Computed values

Compound & Space group & Functional & Result \\
\hline
InPt$_{2}$Zn & Pmmm, #47 & LDA & cell volume V 61.40 Å³; number of atoms in the cell 4; volume per atom 15.35 Å³ \\
NdO$_{4}$Ta & I-4, #82 & r²SCAN & volume of the conventional unit cell 677.3 Å³; number of atoms in the cell 48 \\
LiO$_{6}$TaTe & P-42$_{1}$m, #113 & r²SCAN & cell volume 206.5 Å³; number of atoms in the cell 18 \\
CsAuF6 & R-3m & PET-MAD-S 1.6 (machine-learned potential) & unit cell volume (hexagonal axes, 24 atoms) 448.0 Å³ \\
LaMgRh2 & Fm-3m & r²SCAN & conventional cell volume (Z = 4) 303.7 Å³ \\
YbPd2 & Fd-3m & r²SCAN & unit cell volume (Z = 8) 444.0 Å³; volume per atom 18.50 Å³ \\
Cs$_{2}$NaSb$_{2}$Tl & Ibam, #72 & r2SCAN+rVV10 & cell volume V 943.7 Å³; number of atoms in the cell 24; volume per atom 39.32 Å³ \\
ordered Mg$_{0.2}$Cd$_{0.8}$Ag & P4/mmm, #123 & r²SCAN & unit cell volume (10 atoms) 185.9 Å³ \\
Ru$_{4}$Ti$_{5}$W & P4/mmm, #123 & r²SCAN & cell volume V 147.2 Å³; number of formula units Z 1 \\
As$_{2}$O$_{6}$Pb & P-31m, #162 & HSE06 & cell volume (9 atoms) 114.2 Å³ \\
bütschliite C$_{2}$CaK$_{2}$O$_{6}$ & - & GGA-PBEsol & unit cell volume (hexagonal axes) 450.5 Å³; number of atoms in the cell 33; volume per atom 13.65 Å³ \\
CsTlSiS3 & P-1 & r2SCAN+rVV10 & unit cell volume 353.6 Å³; number of formula units Z 2; volume per atom 29.47 Å³ \\
In$_{2}$Sb & P6$_{3}$/mmc, #194 & rev-vdW-DF2 & unit cell volume (Z = 2) 170.0 Å³ \\
As$_{3}$Ni$_{2}$Ti$_{4}$ & Amm2, #38 & r²SCAN & unit cell volume 258.7 Å³; number of formula units Z 2; volume per atom 14.37 Å³ \\
Ir$_{3}$Si$_{4}$ & R-3m, #166 & MACE-MPA-0 (machine-learned potential) & cell volume V (hexagonal axes) 324.1 Å³; number of atoms in the cell 21 \\
ordered AlAs$_{0.25}$Sb$_{0.75}$ & Pmm2, #25 & r²SCAN & cell volume 221.6 Å³; number of atoms in the cell 8 \\
BrInSb$_{2}$Se$_{4}$ & C2/m, #12 & PBE+D3(BJ) & unit cell volume 863.2 Å³; number of formula units Z 4; volume per atom 26.97 Å³ \\
AgBa$_{2}$Mg$_{3}$ & R-3m, #166 & r²SCAN & cell volume (hexagonal axes) 571.0 Å³; number of formula units Z 3; volume per atom 31.72 Å³ \\
CrGeO$_{4}$ & P-42$_{1}$m, #113 & r²SCAN & unit cell volume 113.1 Å³; number of formula units Z 2 \\
LaPt$_{2}$Zn$_{2}$ & I4/mmm, #139 & r²SCAN & unit cell volume (Z = 2) 194.0 Å³ \\
GeMgO$_{3}$ & R32, #155 & GGA-PBE & conventional cell volume (hexagonal axes, 30 atoms) 299.7 Å³ \\
MoNbSi$_{6}$V$_{8}$ & I-42m, #121 & LDA & unit-cell volume (Z = 2) 417.2 Å³ \\
MgCd2O3 & P-3m1 & r²SCAN & volume of the conventional unit cell (Z = 1) 70.80 Å³; volume per atom 11.80 Å³ \\
AuCuRhY & Pmmm, #47 & GGA-PBEsol & volume of the conventional unit cell (4 atoms) 65.79 Å³ \\